Simulation summary

At the r2SCAN+rVV10 level, Cd2Na3NpSe6 (#12) shows an occupied Se 4p band center relative to the valence band maximum of -1.80 eV.

At the r2SCAN+rVV10 level, O5PdSe2 (#15) shows an E_f of -0.7 eV atom⁻¹.

According to DFT-r2SCAN, CoNiPd4 (#65) has a bare conduction-electron plasma energy Ep of 5.82 eV, a lowest of the three principal unscreened plasma energies of 5.26 eV, an energy of the lowest-lying plasmon of 7.94 eV, a localised surface plasmon Q factor (−ε1/ε2) for 633 nm light of 0.63, an αs (opaque sample) of 29 % and a luminous transmittance of a 10 nm thick film of 20 %.

According to r2SCAN+rVV10, amorphous Hf18Ti7Te75 oxide (remark: a learned potential made the glass) has a vibrational specific heat (harmonic, T = 100 K) of 0.169 J/g·K, a vibrational specific heat (harmonic, T = 150 K) of 0.238 J/g·K, a vibrational specific heat (harmonic, T = 200 K) of 0.289 J/g·K, a vibrational specific heat (harmonic, T = 250 K) of 0.327 J/g·K, a vibrational specific heat (harmonic, T = 300 K) of 0.355 J/g·K and a vibrational specific heat (harmonic, T = 400 K) of 0.391 J/g·K.

At the DD-r2SCANH level, Sr2CdAsSb (Cmc21) (+1.5% biaxial strain in the (010) plane, other dimensions held) shows a calculated lowest direct band-gap energy E_dir of 1.092 eV.

At the DFT-r2SCAN level, Ca4Zn3Sn (R-3m) shows a bare conduction-electron plasma energy Ep of 5.02 eV, a lowest of the three principal unscreened plasma energies of 4.97 eV, an energy of the lowest-lying plasmon of 11.74 eV, a localised surface plasmon Q factor (−ε1/ε2) for 633 nm light of 0.44, an αs (opaque sample) of 37 % and a luminous transmittance of a 10 nm thick film of 35 %.

According to Meep, on r2SCAN, PtSbS (P213) (gap: HSE06) has a reticle-induced offset in best focus between two pitches of 5.9 nm and a dense-line contrast of the mask of 95.8 %.

According to DFT-r2SCAN, Ga8Si7CO28 (P1) has an atomic volume of 11 Å^3/atom.